Computed values

1. BiHSe₂O₆ [Cc], substitutional F on the O site, site 4a at 0.22 0.33 0.62, in the growth that favours it most: r²SCAN+rVV10 with HSE06 band edges (remark: further charges may be stable) formation energy (charge +1, Fermi level at VBM) -1.25 eV, formation energy (charge 0, Fermi level at VBM) 1.36 eV, formation energy (charge -1, Fermi level at VBM) 3.90 eV
2. beta-Zr₂N₂S, p-type conduction: r²SCAN+SOC (remark: The undoped crystal's own electrons and holes change the coefficient by 10 μV/K or more up to 10¹⁸ per cm³ at 900 K, and the second set's often at heavier doping and lower temperature too. Those values hang on the gap, and on giving electrons and holes the same relaxation time. r2SCAN usually makes a gap too narrow. HSE06 gives these bands a gap of 1.43 eV) thermoelectric power at 900 K and a carrier density of 1e+18 cm⁻³ 469 μV K⁻¹, thermoelectric power at 900 K and a carrier density of 1e+19 cm⁻³ 343 μV K⁻¹, thermoelectric power at 900 K and a carrier density of 1e+20 cm⁻³ 159 μV K⁻¹, thermoelectric power at 900 K and a carrier density of 1e+21 cm⁻³ 54 μV K⁻¹
3. Nb₃TaMg₂N₆ [C2/m]: DFT-r2SCAN formation energy per atom -1.28 eV/atom
4. GeSb₂Te₄(0001) [R-3m] deposited on AlP(110) [F-43m]: r²SCAN+rVV10 work of separation W_sep 0.335 J/m2, shortest interatomic distance across the interface 2.90 Å, interfacial dipole energy -0.549 eV
5. NiCo₃Fe₁₂ [Pm-3m]: EAM (force field) average volume per atom 11.6 Å³ per atom
6. Y₅Si₃/Si(111), with Al segregated at the interface: DFT-r2SCAN specific interfacial energy 0.16 J/m2
7. Sr₃GeO₅ [P-43m], at 5 GPa: DFT-PBEsol wavenumber of the lowest-lying optical phonon at the Brillouin zone centre (negative if imaginary) 76.19 cm⁻¹
8. SmNaS₂ [R-3m]: DFT-r2SCAN me* 0.55 m_0
9. CaLaMgAl₂Si₃O₁₃H [P2₁/m]: DFT-r2SCAN u_rms(H) along a at 298 K 0.141 Å, square root of the b-axis mean-square displacement of H at 298 K 0.136 Å, H c-axis RMS displacement at 298 K 0.103 Å, u_rms(Si) along a at 298 K 0.058 Å, square root of the b-axis mean-square displacement of Si at 298 K 0.059 Å, Si c-axis RMS displacement at 298 K 0.059 Å
10. Mg2HgZnS4 [I-42m], (110) surface: DFT-r2SCAN γ_surf 0.53 J/m2
11. Mo₂Ti₄C₃P₃ [C2/c]: DFT-r2SCAN abs. cross section per particle volume (small sphere in water, 400–700 nm) 12 μm²/μm³, abs. cross section per particle volume (small sphere in water, 700–1350 nm) 4.7 μm²/μm³
12. chalcopyrite AlCuTe₂: LAK a-axis lattice constant 6.154 Å, unit-cell edge length c 12.178 Å; vs measured: a = 5.976, c = 11.8 Å (chalcopyrite, 298 K)